Simulation summary

Crystal	Symmetry	Method	Volume of the unit cell [Å³]	Number of atoms in the cell
wurtzite AlSb	P63mc	PBEsol	117.3	4